DFT results

Q: What does DFT-r2SCAN give for CsAsO3 in Pma2 (remark: without LO-TO splitting)?
A: The top zone-centre optical mode is 956 cm-1.

Task: estimate the r²SCAN+rVV10 result for monoclinic LaBiTe₃ in C2/m (remark: without LO-TO splitting).
Answer: top zone-centre optical mode 155 cm-1

Q: What does SevenNet-0 (machine-learned potential) give for hexagonal VTaCN in P6̄m2 (remark: without LO-TO splitting)?
A: The top zone-centre optical mode is 478 cm-1.

Q: What does DFT-r2SCAN give for AlB2-type MgB2 in P6/mmm (at 10 GPa) (remark: without LO-TO splitting)?
A: The top zone-centre optical mode is 736 cm-1.

Q: What does DFT-PBEsol give for cubic Ti₃CdC in Pm3̄m (remark: without LO-TO splitting)?
A: The top zone-centre optical mode is 674 cm-1.

Q: What does DFT-r2SCAN give for monoclinic Na₂ZnTiO₄ in P2/c (remark: without LO-TO splitting)?
A: The top zone-centre optical mode is 642 cm-1.

Q: What does DFT-PBE give for cubic ReO3 in Pm-3m (at 5 GPa) (remark: without LO-TO splitting)?
A: The top zone-centre optical mode is 740 cm-1.

Task: estimate the DFT-r2SCAN result for monoclinic BaBeSiO₄ in Cm (remark: without LO-TO splitting).
Answer: top zone-centre optical mode 977 cm-1